Computed values

Sc2GeSe4 (C2/m) | PET-OMat-S (machine-learned potential) | conventional cell volume: 349.3 Å³ | number of formula units Z: 2
NaLiCo2O3 (P212121) | PBE+U | cell volume: 329.6 Å³ | number of atoms in the cell: 28
FeSi-type OsSi (P213) | DFT-PBE | conventional cell volume: 109.7 Å³ | number of atoms in the cell: 8 | volume per atom: 13.71 Å³
hexagonal CsRbMg2Br3I3 (#187) | BLYP+D3 | cell volume: 385.0 Å³ | number of formula units Z: 1
ZrNb2O5 (P-1) | DFT (r2SCAN) | conventional cell volume (32 atoms): 405.8 Å³ | volume per atom: 12.68 Å³
Hf2TiCN2 (P-3m1) | DFT (LDA) | unit cell volume: 64.70 Å³ | number of atoms in the cell: 6
tetragonal In2AlAs3 (indium aluminum arsenide) (#119) | DFT-PBEsol | unit cell volume (12 atoms): 315.4 Å³ | volume per atom: 26.28 Å³
cubic Ba4Al6O12Te (#217) | MACE-MPA-0 (machine-learned potential) | cell volume V (46 atoms): 916.6 Å³ | volume per atom: 19.93 Å³